compound; space group; case; method; relaxation volume of one N interstitial [Å³]; N-induced change in net cell magnetic moment (one atom added) [Bohr magnetons]
InGaN2; Pmc21; interstitial N; r2SCAN; 13.1; 1.07